Computed values

formula	method	remark	result	lab value
P6_3mc BeO(0001)A with a Cmc2_1 Si2N2O(110) overlayer, lattice match 2	r2SCAN+rVV10	-	work of separation W_sep 2.40 J/m²; shortest film–substrate distance 1.63 Å; interface dipole potential 3.47 eV	-
Cmc2_1 Sr2Nb2O7(010) with a Cmcm SrSn(010) overlayer	r2SCAN+rVV10	this method failed a lab check: work of separation	work of separation W_sep 1.01 J/m²	-
Pt3Sn(111) bonded to GeO2(110) (rutile structure)	r2SCAN+rVV10	this method failed a lab check: a work of adhesion's change between two substrates	work of separation W_sep 1.03 J/m²; effective work of adhesion min(W_sep, 2γ_metal) 1.03 J/m²; wetting angle 113 °	-
F-43m AlAs(110) with a Cmcm HfSi2(021) overlayer	r2SCAN+rVV10	this method failed a lab check: work of separation	work of separation W_sep 1.17 J/m²	-
Cmce KO(111) with an Im-3m Li(110) overlayer	r2SCAN+rVV10	this method failed a lab check: work of separation	work of separation W_sep 0.16 J/m²	-
I-42d CuPN2(110) with a Pmn2_1 Cu2MgSiSe4(010) overlayer	r2SCAN+rVV10	-	work of separation W_sep 0.741 J/m²; shortest film–substrate distance 1.94 Å; interface dipole potential -0.395 eV	-
R-3m BaTiF6(10-10) with a Cmcm CsCuO(100) overlayer	r2SCAN+rVV10	-	work of separation W_sep 0.362 J/m²; shortest film–substrate distance 2.47 Å; interface dipole potential -1.48 eV	-
P6_3/mmc GaSe(0001) with an I4/mmm Dy2O2Te(101) overlayer	r2SCAN+rVV10	-	work of separation W_sep 0.429 J/m²; shortest film–substrate distance 3.16 Å; interface dipole potential -0.790 eV	-
F-43m GaAs(110) with an Ibam SiSe2(010) overlayer	r2SCAN+rVV10	-	work of separation W_sep 0.16 J/m²; shortest film–substrate distance 3.54 Å; interface dipole potential -0.08 eV	-
P6_3/m Nb3Se4(10-10) with a Fm-3m Co2MnSi(110) overlayer	r2SCAN+rVV10	-	work of separation W_sep 1.71 J/m²; shortest film–substrate distance 2.34 Å; contact potential difference Φ(film) − Φ(substrate) 1.11 eV	-
R-3m RbHoS2(10-14) with a Fm-3m PbF2(110) overlayer, lattice match 2	r2SCAN+rVV10	-	work of separation W_sep 0.774 J/m²; shortest film–substrate distance 2.20 Å; interface dipole potential -0.302 eV	-
In(101) bonded to CoSi2(110) (fluorite type)	r2SCAN+rVV10	-	work of separation W_sep 1.79 J/m²; effective work of adhesion min(W_sep, 2γ_metal) 1.03 J/m²; wetting angle 0 °; equilibrium interfacial distance d0 2.23 Å	-
Sr(111) bonded to B-ended HfB2(0001) (aluminium diboride type)	r2SCAN+rVV10	-	work of separation W_sep 3.53 J/m²; wetting angle 0 °; equilibrium interfacial distance d0 2.21 Å	-
R-3m CdCl2(0001) with a Fm-3m Ir(110) overlayer	r2SCAN+rVV10	this method failed a lab check: work of separation	work of separation W_sep 0.511 J/m²	-
Pm-3m TiRu(100) with a Fm-3m TiN(100) overlayer	r2SCAN+rVV10	-	work of separation W_sep 4.75 J/m²; shortest film–substrate distance 2.00 Å; contact potential difference Φ(film) − Φ(substrate) -1.12 eV	-
Pm-3m ZrRu(111) with a C2/m TiO(001) overlayer	r2SCAN+rVV10	-	work of separation W_sep 3.30 J/m²; shortest film–substrate distance 2.32 Å; contact potential difference Φ(film) − Φ(substrate) -1.19 eV	-
Pbam Bi2Al4O9(100) with a F-43m ZnSe(110) overlayer, lattice match 2	r2SCAN+rVV10	-	work of separation W_sep 0.650 J/m²; shortest film–substrate distance 1.85 Å; interface dipole potential 1.95 eV	-
Ag(111) bonded to ZrO2(110) (polar orthorhombic hafnia structure)	r2SCAN+rVV10	this method failed a lab check: a work of adhesion's change between two substrates	work of separation W_sep 0.980 J/m²; effective work of adhesion min(W_sep, 2γ_metal) 0.978 J/m²; wetting angle 102 °	Ag on ZrO2: work of adhesion = 0.43 J/m² (liquid metal)
I-4 ZnGa2Te4(100) with a Fm-3m LiBr(100) overlayer	r2SCAN+rVV10	-	work of separation W_sep 0.12 J/m²; shortest film–substrate distance 3.68 Å; interface dipole potential 0.11 eV	-
Cmc2_1 Zn2PN3(100) with a Fd-3m YPt2(110) overlayer	r2SCAN+rVV10	this method failed a lab check: work of separation	work of separation W_sep 2.25 J/m²	-
Fm-3m Fe3Al(111) on R-3m NiBr2(0001)	r2SCAN+rVV10	this method failed a lab check: work of separation	work of separation W_sep 0.816 J/m²	-
Pnma Sb2S3(100) with a Fm-3m LaN(100) overlayer	r2SCAN+rVV10	-	work of separation W_sep 0.547 J/m²; shortest film–substrate distance 3.06 Å; interface dipole potential -1.08 eV	-
P3121 AlAsO4(0001) on R-3 MgTiO3(0001)	r2SCAN+rVV10	-	work of separation W_sep 1.81 J/m²; shortest film–substrate distance 1.80 Å	-
I4/mcm SrS2(001) with a Fm-3m PbSe(100) overlayer	r2SCAN+rVV10	-	work of separation W_sep 0.375 J/m²; shortest film–substrate distance 3.17 Å; interface dipole potential 0.129 eV	-
Ir(111) bonded to Sc-ended ScB2(0001) (aluminium diboride type)	r2SCAN+rVV10	this method failed its lab check	work of separation W_sep 5.39 J/m²; effective work of adhesion min(W_sep, 2γ_metal) 5.39 J/m²; wetting angle 31 °	-
Bi(0001) bonded to Si-ended Mo5Si3(110) (W5Si3 type)	r2SCAN+rVV10	-	work of separation W_sep 0.80 J/m²; wetting angle 0 °; equilibrium interfacial distance d0 2.16 Å	-
Fm-3m LiF(100) with a Fm-3m La(100) overlayer	r2SCAN+rVV10	this method failed a lab check: work of separation	work of separation W_sep 0.263 J/m²	-
Fd-3m Pd13Te3(100) with a Fm-3m Ag(100) overlayer	r2SCAN+rVV10	-	work of separation W_sep 2.34 J/m²; shortest film–substrate distance 2.63 Å; contact potential difference Φ(film) − Φ(substrate) -0.430 eV	-
P2_1/c HfO2(111) with an I4_1/amd YSi2(001) overlayer	r2SCAN+rVV10	this method failed a lab check: work of separation	work of separation W_sep 0.879 J/m²	-
Cu3Au(111) bonded to VB(111) (CrB type)	r2SCAN+rVV10	-	work of separation W_sep 3.23 J/m²; effective work of adhesion min(W_sep, 2γ_metal) 3.23 J/m²; wetting angle 10 °; equilibrium interfacial distance d0 1.71 Å	-
Pbca HfO2(010) on P21 HfZrO4(001) [ferroelectric hafnia (100)]	r2SCAN+rVV10	-	work of separation W_sep 3.72 J/m²; shortest film–substrate distance 2.04 Å; interface dipole potential -0.331 eV	-
F-43m CdTe(110) with an Amm2 BaTiO3(010) overlayer	r2SCAN+rVV10	-	work of separation W_sep 0.399 J/m²; shortest film–substrate distance 2.20 Å; interface dipole potential -0.536 eV	-